- GeNi$_{3}$Sn [Pmma, no. 51]: RPBE (remark: +0.52 eV and +0.16 eV on other faces) hydrogen adsorption energy minus chlorine adsorption energy calculated with the RPBE functional 0.27 eV